{"compound": "Y12Co6Ge", "space_group": "Im-3", "method": "PBEsol+DMFT at 600 K with a fixed double counting, paramagnetic", "calculated paramagnetic-phase band gap from dynamical mean-field theory [eV]": 0.0, "largest instantaneous local magnetic moment along one axis from DMFT [μB]": 1.42, "DMFT long-time local moment along one axis in the paramagnetic state, maximum over sites [μB]": 0.13}
{"compound": "ThH₂S", "space_group": "Pmmn", "method": "r2SCAN meta-GGA", "Th 6d orbital occupancy per atom": 2.3, "Th 5f orbital occupancy per atom": 0.6, "thorium 5f band centre (filled states only, valence band top at zero) [eV]": -1.84, "H 1s orbital occupancy per atom": 1.1, "hydrogen 1s band centre (filled states only, valence band top at zero) [eV]": -2.98, "S 3p orbital occupancy per atom": 4.5}
{"compound": "C₁₆H₃₂N₆NiO₁₄", "space_group": "P-1", "method": "r2SCAN+rVV10", "on-site magnetic moment m_Ni [μB]": 1.68}
{"compound": "P6₃/mmc BN (0001) with a Pnma Sb₂S₃ (100) overlayer", "method": "r2SCAN+rVV10", "ideal work of separation [J m-2]": 0.242, "shortest interatomic distance across the interface [Å]": 3.09, "interface dipole (ID) [eV]": 0.180}
{"compound": "Ca₂AlF₈", "space_group": "C2/m", "method": "SevenNet-0 (machine-learned potential)", "lowest zone-centre optic mode frequency (negative when imaginary) [1/cm]": 71.88}
{"compound": "K₅NaNi₅(P₂O₇)₄", "space_group": "P1", "method": "r2SCAN+U with the gap of HSE06, with independent particles", "imaginary part of the film's refractive index at 193 nm": 0.10, "film refractive index at 193 nm": 1.78}
{"compound": "GeI₂Br₂", "space_group": "C2/c", "system": "(100) slab", "method": "r2SCAN+rVV10", "surface energy γ [J m-2]": 0.10}
{"compound": "filled skutterudite ThFe₄P₁₂", "method": "r2SCAN meta-GGA", "remark": "without LO-TO splitting", "highest Γ-point phonon frequency [1/cm]": 430}